Simulation summary

| compound | space group | case | measured | method | remark | result |
|---|---|---|---|---|---|---|
| Sr₂PdIn₃ | Cm | neutral vacancy on the Pd sublattice (VPd) | - | r2SCAN | - | change of the net moment by a vacancy 0.00 μB |
| CuAu-I-type PtMn | - | - | a = 2.83, c = 3.665 Å (L1_0, primitive tetragonal cell) | PBEsol | doubtful: the run may have ended in a false, metastable or unconverged electronic or spin state | lattice constant a 2.744 Å; lattice constant c 3.691 Å |
| Cd₂Hg₄Zn₆Te₉Se₃ | Fmm2 | - | - | r2SCAN | - | mean distance from Te to its 4 nearest neighbours 2.751 Å |
| Ba₂Au₃Sn | Imm2 | - | - | r2SCAN | - | electrons per atom (filled shells, Sn 5p) 3.5; band centre from the Fermi level (filled shells, Sn 5p) -2.08 eV |
| beta-MnS | F-43m | - | a = 5.61 Å (zincblende, red form) | r²SCAN+rVV10 | - | lattice constant a 5.515 Å |
| Ba₂SrBi₂ | Cmc2₁ | calculated at 600 K | - | r²SCAN+rVV10 | - | lattice thermal conductivity (a) 0.39 W/(m K); lattice thermal conductivity (b) 0.30 W/(m K); lattice thermal conductivity (c) 0.31 W/(m K) |
| ZrTiTe₄ | P2/m | - | - | PBEsol+DMFT | - | largest lasting moment of a d shell in the paramagnet 0.131 μB; largest instantaneous moment of a d shell 1.535 μB; mass enhancement of the quasiparticles 1.097 |
| 2D heterostructure InSe/GaSe | - | - | - | r²SCAN+rVV10 with HSE06 band edges | this method failed a lab check: barrier for holes | hole barrier from the lower sheet into the upper 0.106 eV |
| Cd₂Zn₂SSe₃ | R3m | - | - | r2SCAN | - | mean electron effective mass 0.12 electron masses |
| pyrochlore Lu2Ti2O7 | Fd-3m | O 1s core level | - | HSE06 | - | binding energy from the valence band top 526.45 eV |
| K3AlAs2 | P-1 | interstitial As, in the growth that favours it most | - | r²SCAN+rVV10 with HSE06 band edges | further charges may be stable | formation energy with Fermi level at valence band top (charge +1) 0.91 eV; formation energy with Fermi level at valence band top (charge 0) 0.36 eV; formation energy with Fermi level at valence band top (charge -1) 0.97 eV; formation energy with Fermi level at valence band top (charge -2) 2.80 eV; formation energy with Fermi level at valence band top (charge -3) 4.16 eV |
| KFe₂Br₈ | C2/m | - | - | r²SCAN+U+rVV10 | - | hole density of states mass 5.0 m_e; effective density of valence states at 300 K 2.8e+20 per cm³; distance to the next valence band of its spin 0.02 eV |
| rubidium iodate | R3m | - | - | r2SCAN | - | isochoric specific heat at 298 K 0.395 J/(g K) |
| NiU₃O₁₀ | P-1 | - | - | r²SCAN+U and HSE06 | - | static dielectric constant 13.4 |
| Be2PN3 | Cmc21 | interstitial Li, in the growth that favours it most | - | r²SCAN with HSE06 band edges | further charges may be stable | formation energy with Fermi level at valence band top (charge +1) -0.68 eV; formation energy with Fermi level at valence band top (charge 0) 4.52 eV |
| IrVO₃ | Pm | - | - | r²SCAN+U | - | volume 10.6 Å³ per atom |